Simulation summary

AgCl₃Na₂ (P3̄m1, no. 164) was studied in HSE06, where its theoretical band gap equals 4.4 eV.

The Sc–vacancy complex (Sc_Si–V_Si) in 4H-carborundum was studied in HSE06 (remark: Sc_Si–v_Si(-4) may not be converged; Sc_Si–v_Si can rearrange into a lower defect; v_Si can rearrange into a lower defect), where its binding energy (positive if they attract) (Sc_Si(-1) + v_Si(-3) → Sc_Si–v_Si(-4)) equals -0.90 eV.

Within r2SCAN, ZrTaIr2 (Amm2) is found to have a bulk modulus of 236 GPa.

Within r2SCAN, Ge2ON2 (Cmc21) is found to have a percent change of axes for 1 percent of volume (a) of 0.32, a percent change of axes for 1 percent of volume (b) of 0.42 and a percent change of axes for 1 percent of volume (c) of 0.27.

The Si self-interstitial (Siᵢ) in yttrium oxyorthosilicate (P2₁/c, no. 14) was studied in r2SCAN with HSE06 band edges (remark: further charges may be stable), where its transition level above valence band (-3/-4) equals 6.02 eV.

CuNbTi (P4/nmm, no. 129) was studied in HSE06, where its theoretical band gap equals 0.0 eV.

Ir₃Si₂Sr (P6/mmm, no. 191) was studied in r2SCAN, where its unscreened plasma energy of free electrons equals 6.04 eV, its least unscreened plasma energy over polarisations equals 3.45 eV, its lowest plasmon equals 18.47 eV, its plasmonic quality −ε1/ε2 at 633 nm equals 0.51 and its sunlight absorbed by an opaque piece equals 36 %.

Within r2SCAN, cubic zirconium oxide sulfide (T = 600 K) is found to have a lattice thermal conductivity of 4.4 W/(m K), an isotopically pure lattice thermal conductivity of 4.5 W/(m K), a lattice thermal conductivity in 100 nm grains of 3.5 W/(m K), a lattice thermal diffusivity of 1.8 mm²/s, an isochoric heat capacity of 2.52 MJ/(m³ K) and a heat capacity weighted anharmonic linewidth percent of frequency of 1.8.

Within r2SCAN+U, CsFeO₅Pa (C2/c, no. 15) is found to have a hole mass (at 6° from [10−1]) of 2.0 m_e, a hole mass (along b) of 2.5 m_e and a hole mass (at 5° from [101]) of 4.3 m_e.

Within r2SCAN, AuBiPt (F4̄3m, no. 216) is found to have a colour CIELAB (L*) of 78, a colour CIELAB (a*) of -2, a colour CIELAB (b*) of -6 and a colour CIELAB (C*) of 6.

Within r2SCAN shifted to the HSE06 gap, AsO₄V (Pnna, no. 52) is found to have a theoretical onset above band gap of 0.38 eV, an onset of direct absorption at 10 per μm of 3.07 eV, a direct absorption at 589 nm of 0.00 per μm and an efficiency of an ideal solar cell 0.5 μm thick by direct absorption of 4.8 %.

Within r2SCAN, CFeY₂ (C2/m, no. 12) (remark: the magnetic order is undecided) is found to have a largest atomic moment of 2.57 μB, a magnetisation of 0.29 T and a size of the spin polarisation at Fermi level of 72 %.

Within r2SCAN, Ag₉AlS₆ (P1, no. 1) is found to have a bulk modulus of 64 GPa.

Within MACE-MPA-0 (machine-learned potential), YCo2Ge2 (I4/mmm) (+3% biaxial strain in the (001) plane, other dimensions held) is found to have a lowest optical phonon at the zone centre (negative if imaginary) of 91.11 cm⁻¹.

Mg₃Pd₂Sc (Fd3̄m, no. 227) was studied in r2SCAN, where its unscreened plasma energy of free electrons equals 3.58 eV, its lowest plasmon equals 11.53 eV, its plasmonic quality −ε1/ε2 at 633 nm equals 0.36, its sunlight absorbed by an opaque piece equals 35 %, its daylight through a 10 nm film equals 24 % and its mean interband ε2 from 800 to 2500 nm equals 34.

C3H5CdCl3N2 (C2/c) was studied in r2SCAN+rVV10, where its energy above hull equals 194 meV/atom, its cohesive energy equals 4.01 eV/atom and its density equals 2.49 g/cm³.

Within r2SCAN, Ga₂IrZr₂ (P4/mnc, no. 128) is found to have a states at the Fermi level of 0.16 per eV per atom.

F₈Li₂PbRu (C2/m, no. 12) was studied in r2SCAN, where its nearest neighbours (Ru–F) equals 1.86 Å, its nearest neighbours (Li–F) equals 1.90 Å and its nearest neighbours (Pb–F) equals 2.39 Å.

Si substituting for Al (Si_Al) in ordered Ga₀.₈₇₅Al₀.₁₂₅P (F4̄3m, no. 216) was studied in r2SCAN with HSE06 band edges, where its transition level above valence band (+1/0) equals 2.23 eV and its transition level below conduction band (+1/0) equals 0.04 eV.

AgAu₄In (C2/m, no. 12) (uniaxially strained by +0.8% along [001]) was studied in PET-OMAD-S (machine-learned potential), where its lowest optical phonon at the zone centre (negative if imaginary) equals 53.95 cm⁻¹.

Al₃Mg₂Pt₂ (C2/m, no. 12) was studied in r2SCAN, where its field gradient Vzz (Mg) equals -1.99 ×10²¹ V/m², its field gradient's asymmetry (Mg) equals 0.47, its quadrupole coupling size (Mg) equals 9.55 MHz and its highest NQR line (Mg) equals 2.75 MHz.

Within r2SCAN, F₆In₂V (P2₁/c, no. 14) is found to have a magnetic moment of 0.0 μB per atom.

Within r2SCAN, a Fe₄LuSi₂(130) slab (Pnnm, no. 58) is found to have a work function of 4.2 eV.

RbGe3TaO9 (P-6c2) was studied in HSE06, where its electronic permittivity equals 2.89, its refractive index equals 1.70, its birefringence equals 0.059, its reflectance below the gap equals 0.067 and its electronic polarisability equals 20.4 Å³ per formula unit.